{"compound": "TlMnRuO6", "space_group": "P312", "method": "r2SCAN shifted to the HSE06 gap", "theoretical onset above band gap [eV]": 0.18, "onset of direct absorption at 10 per μm [eV]": 2.22, "direct absorption at 589 nm [per μm]": 0.00, "efficiency of an ideal solar cell 0.5 μm thick by direct absorption [%]": 17.2}
{"compound": "lithium iridium oxide Li6IrO6", "space_group": "R-3, #148", "method": "r2SCAN shifted to the HSE06 gap", "theoretical onset above band gap [eV]": 0.05, "onset of direct absorption at 10 per μm [eV]": 2.42, "direct absorption at 589 nm [per μm]": 0.00, "efficiency of an ideal solar cell 0.5 μm thick by direct absorption [%]": 14.0}
{"compound": "Hg2SbF5", "space_group": "P1", "method": "r2SCAN+rVV10 shifted to the HSE06 gap", "theoretical onset above band gap [eV]": 0.04, "onset of direct absorption at 10 per μm [eV]": 3.33, "direct absorption at 589 nm [per μm]": 0.00, "efficiency of an ideal solar cell 0.5 μm thick by direct absorption [%]": 3.0}
{"compound": "AgAsS3", "space_group": "Pnma, #62", "method": "r2SCAN+rVV10 shifted to the HSE06 gap", "theoretical onset above band gap [eV]": 0.05, "onset of direct absorption at 10 per μm [eV]": 2.69, "direct absorption at 589 nm [per μm]": 0.00, "efficiency of an ideal solar cell 0.5 μm thick by direct absorption [%]": 19.0}